According to r2SCAN, AgGeLaSr (F4̄3m, cubic) has a mean Bader charge (Sr) of 1.31 e, a mean Bader charge (La) of 1.41 e, a mean Bader charge (Ag) of -1.02 e and a mean Bader charge (Ge) of -1.70 e.
At the r2SCAN level, AgBa₂GaRh (P4/nmm, tetragonal) shows a field gradient Vzz (Rh) of 2.98 ×10²¹ V/m², a field gradient's asymmetry (Rh) of 0.00, a field gradient Vzz (Ag) of -4.31 ×10²¹ V/m², a field gradient's asymmetry (Ag) of 0.00, a field gradient Vzz (Ga) of 1.68 ×10²¹ V/m² and a field gradient's asymmetry (Ga) of 0.00.
At the r2SCAN+rVV10 level, Tl4PbSe3 (I4/mcm) (remark: has imaginary modes; without LO-TO splitting) shows a top optical phonon of 126 cm⁻¹.
At the HSE06 level, α-tetraphosphorus pentasulfide shows a theoretical least direct gap of 3.23 eV and a theoretical band gap with spin-orbit coupling of 3.16 eV.
At the HSE06 level, Y diffusion via vacancies in yttrium fluoride (YF₃) (orthorhombic, q = -3) (remark: In 64 sites r2SCAN's value is 2.99 eV, so it may not be converged with the cell's size; r2SCAN's value in the smaller cell, where this and the later corrections are taken, differs from the larger cell's by 0.21 eV; not checked against measurements) shows a migration barrier (one hop, over the second shortest distance, 3.85 Å) of 2.64 eV.
According to SevenNet-l3i5+D3(BJ) (machine-learned potential), a 2D sheet of Pt₄S₅Se₅Zr (Cm, monoclinic) (1-layer slab) has a cleavage energy of 0.54 J/m².
At the SevenNet-0 (machine-learned potential) level, La2Sc3LuO9 (P3m1) shows a lowest optical phonon at the zone centre (negative if imaginary) of 48.25 cm⁻¹.
At the r2SCAN+rVV10 level, AgAl₂ITe₃ (Cm, monoclinic) shows a field gradient Vzz (Ag) of -4.97 ×10²¹ V/m², a field gradient's asymmetry (Ag) of 0.37, a field gradient Vzz (I) of 42.7 ×10²¹ V/m², a field gradient's asymmetry (I) of 0.70, a quadrupole coupling size (I) of 710 MHz and a highest NQR line (I) of 197 MHz.